[DFT-r2SCAN] SrNiAl4 [Cmcm]: mean Bader basin volume (Sr) = 17.6 Å³, mean Bader basin volume (Ni) = 28.1 Å³, mean Bader basin volume (Al) = 16.5 Å³
[DFT-r2SCAN] ScZr4Pd5 [P4/mmm]: mean Bader basin volume (Sc) = 10.7 Å³, mean Bader basin volume (Zr) = 14.7 Å³, mean Bader basin volume (Pd) = 22.9 Å³
[DFT-r2SCAN] YBe13 [Fm-3c]: mean Bader basin volume (Y) = 14.6 Å³, mean Bader basin volume (Be) = 9.1 Å³
[DFT-r2SCAN] Zr3Fe2Si3 [Cmcm]: mean Bader basin volume (Zr) = 14.8 Å³, mean Bader basin volume (Fe) = 13.9 Å³, mean Bader basin volume (Si) = 18.6 Å³
[DFT-r2SCAN] Fr3Lu(PO4)2 [P-3m1]: mean Bader basin volume (Fr) = 35.0 Å³, mean Bader basin volume (Lu) = 12.1 Å³, mean Bader basin volume (P) = 2.8 Å³, mean Bader basin volume (O) = 16.2 Å³
[r2SCAN+rVV10] CsRbRu2S4 [Cm]: mean Bader basin volume (Cs) = 34.5 Å³, mean Bader basin volume (Rb) = 27.6 Å³, mean Bader basin volume (Ru) = 17.1 Å³, mean Bader basin volume (S) = 28.7 Å³
[DFT-r2SCAN] BaSrGaAl [Amm2]: mean Bader basin volume (Ba) = 34.0 Å³, mean Bader basin volume (Sr) = 25.3 Å³, mean Bader basin volume (Ga) = 43.2 Å³, mean Bader basin volume (Al) = 37.3 Å³
[DFT-r2SCAN] CuF3 [P6_322]: mean Bader basin volume (Cu) = 7.0 Å³, mean Bader basin volume (F) = 11.6 Å³
[r2SCAN+rVV10] RbAgPuSe3 [Cmcm]: mean Bader basin volume (Rb) = 27.6 Å³, mean Bader basin volume (Ag) = 20.6 Å³, mean Bader basin volume (Pu) = 19.9 Å³, mean Bader basin volume (Se) = 33.7 Å³
[r2SCAN+rVV10] BiCdInCl6 [P-31c]: mean Bader basin volume (Bi) = 20.5 Å³, mean Bader basin volume (Cd) = 15.9 Å³, mean Bader basin volume (In) = 31.1 Å³, mean Bader basin volume (Cl) = 33.5 Å³
[DFT-r2SCAN] MnCoAl2 [I4/mmm]: mean Bader basin volume (Mn) = 15.4 Å³, mean Bader basin volume (Co) = 19.5 Å³, mean Bader basin volume (Al) = 7.6 Å³
[DFT-r2SCAN] YNi4Sb2 [P4_2/mnm]: mean Bader basin volume (Y) = 15.1 Å³, mean Bader basin volume (Ni) = 13.1 Å³, mean Bader basin volume (Sb) = 22.5 Å³
[DFT-r2SCAN] BaPd2In [R-3m]: mean Bader basin volume (Ba) = 29.2 Å³, mean Bader basin volume (Pd) = 25.3 Å³, mean Bader basin volume (In) = 24.1 Å³
[DFT-r2SCAN] Hf2NiPt9 [P4/mmm]: mean Bader basin volume (Hf) = 11.2 Å³, mean Bader basin volume (Ni) = 10.4 Å³, mean Bader basin volume (Pt) = 17.1 Å³
[DFT-r2SCAN] SmCoGa5 [P4/mmm]: mean Bader basin volume (Sm) = 17.5 Å³, mean Bader basin volume (Co) = 14.1 Å³, mean Bader basin volume (Ga) = 18.0 Å³
[DFT-r2SCAN] Hf2VB6 [P6/mmm]: mean Bader basin volume (Hf) = 11.2 Å³, mean Bader basin volume (V) = 9.2 Å³, mean Bader basin volume (B) = 8.7 Å³